r2SCAN with HSE06 band edges gives Nb$_{\mathrm{Al}}$ in BaAlNbO$_5$ (space group C2/c) (remark: further charges may be stable) a 300 K emission peak width (FWHM) for capture of a VBM hole by the +1 charge state of 0.65 eV.

r2SCAN meta-GGA predicts that ScAgInSn (space group Pmmm) has a ρλ along the worst axis of 18.0 ×10⁻¹⁶ Ω m².

HSE06 hybrid DFT predicts that Rh$_6$In$_3$AsS$_4$ (space group P2) has a formation energy per atom of -0.66 eV atom⁻¹.

r2SCAN meta-GGA gives K$_2$LaBiTe$_4$ (space group P2/m) a min. optical phonon freq. at Γ (imag. as negative) of 34.05 cm^-1, an orientationally averaged electronic relative permittivity ε$_r$,∞ of 7.357 and a static refractive index n(0) averaged over directions of 2.712.

r2SCAN meta-GGA predicts that LaRh$_2$AsP (space group P4/nmm) has an unsigned quadrupole coupling constant (QCC) of As of 3.52 MHz, a highest pure quadrupole resonance frequency of arsenic of 1.76 MHz, a phosphorus electric field gradient (V$_{zz}$) of -3.35 ×10²¹ V/m² and a quadrupole asymmetry parameter for phosphorus of 0.00.

HSE06 hybrid DFT predicts that Sr$_3$(AsO$_4$)$_2$ (space group R$\bar{3}$m) has a theoretical E$_g$ (direct) of 6.21 eV.

r2SCAN+U predicts that Ba$_2$NiWO$_6$ (space group Fm$\bar{3}$m) has a Néel point of 32 K, a T$_{ord}$ (mean field) of 44 K, a Weiss temperature of -46 K and a magnon energy bandwidth of 12 meV.

r2SCAN+U+rVV10 predicts that FrTiBr$_3$ (space group C2/m) has an E$_{hull}$ of 0.0 meV per atom, a density ρ of 5.13 g cm⁻³ and a ΔE$_f$ with SOC of -1.733 eV atom⁻¹.

r2SCAN+rVV10 with HSE06 band edges predicts that Cu$_{\mathrm{Mg}}$ in zincblende MgSe has a zero-phonon line for electron capture in charge state 0 of 2.02 eV, a lattice relaxation energy for electron capture by the 0 charge state of 0.30 eV, a mean phonon energy ħω for electron capture at q = 0 of 36 meV, a lower bound on the Huang–Rhys factor S for electron capture in charge state 0 of 8.4, a classical NMP barrier (e⁻ capture, initial charge state 0) of 2.48 eV and a photoluminescence peak energy for radiative recombination of a conduction-band electron with the defect in charge state 0 of 1.72 eV.

r2SCAN meta-GGA predicts that rocksalt LuN has an E$_{hull}$ of 0.0 meV per atom, a cohesive energy of the solid of 6.63 eV atom⁻¹ and a density ρ of 11.81 g cm⁻³. In the lab, it shows a density of 11.592 g/cm³ (X-ray).

r2SCAN meta-GGA gives Mg2Rh (space group Pnma) a ħω_p (intraband, unscreened) of 4.60 eV, a minimum unscreened plasma energy over polarizations of 4.20 eV, a lowest volume plasmon energy E$_p$ of 14.15 eV, a −ε$_1$/ε$_2$ at 633 nm of 0.57, an α$_s$ (opaque sample) of 38 % and a fraction of daylight transmitted by a 10-nm-thick film of 35 %.

r2SCAN meta-GGA predicts that Hf3Nb2Ge3 (space group P63/mcm) has an elastic stiffness C11 of 264 GPa, an elastic stiffness C12 of 154 GPa, an elastic stiffness C13 of 57.9 GPa, an elastic stiffness C33 of 346 GPa and an elastic stiffness C44 of 63.7 GPa.